DFT results

According to r²SCAN+rVV10, VAl2Te4 [R-3m] has an interlayer slip barrier per unit area of 1.44 meV/Å^2 and an interlayer slip barrier (harder-to-shear interface if there are two) of 1.44 meV/Å^2. According to vdW-DF-cx, TaSeO3F3 [R-3] has an interlayer slip barrier per unit area of 0.70 meV/Å^2 and an interlayer slip barrier (harder-to-shear interface if there are two) of 4.14 meV/Å^2. At the optB86b-vdW level, 1T-PtS2 [P-3m1] shows an interlayer slip barrier per unit area of 5.90 meV/Å^2 and an interlayer slip barrier (harder-to-shear interface if there are two) of 5.90 meV/Å^2. At the r²SCAN+rVV10 level, CdI2-type TiTe2 shows an interlayer slip barrier per unit area of 3.48 meV/Å^2 and an interlayer slip barrier (harder-to-shear interface if there are two) of 3.48 meV/Å^2. At the r²SCAN+rVV10 level, TiMnSe4 [P2/m] shows an interlayer slip barrier per unit area of 1.99 meV/Å^2. At the r²SCAN+U+rVV10 level, AlV2F12 [P21] shows an interlayer slip barrier per unit area of 1.18 meV/Å^2 and an interlayer slip barrier (harder-to-shear interface if there are two) of 1.20 meV/Å^2. According to r²SCAN+rVV10, InSbSe3 [P21/m] has an interlayer slip barrier per unit area of 1.54 meV/Å^2 and an interlayer slip barrier (harder-to-shear interface if there are two) of 1.54 meV/Å^2. At the r²SCAN+rVV10 level, 2H-MoTe2 shows an interlayer slip barrier per unit area of 3.79 meV/Å^2 and an interlayer slip barrier (harder-to-shear interface if there are two) of 3.79 meV/Å^2.